{"formula": "BiNa2Rb", "sg": "No. 225", "xc": "r²SCAN+rVV10", "net magnetization [μB/atom]": 0.00}
{"formula": "Mg3O5Zn2", "sg": "No. 166", "case": "(0001)-plane biaxial strain: -1.6%", "xc": "rigid-ion Morse (force field)", "E_strain [meV/atom]": 5.676, "average in-plane stress (tensile positive) [GPa]": -6.255}
{"formula": "CdCN3H6I3", "sg": "No. 9", "xc": "r²SCAN", "powder d_eff [pm/V]": 2.42, "max. d_SHG (all polarizations parallel) [pm/V]": 4.20, "Miller's ratio [pm/V]": 0.181}
{"formula": "melt-quenched amorphous Zr–Hf–La–O–N (21 at.% Zr, 13.8 at.% Hf, 2.6 at.% La, 40.7 at.% O and 21.9 at.% N)", "xc": "r²SCAN+rVV10", "remark": "a learned potential made the glass", "specific mass [g/cm3]": 7.10}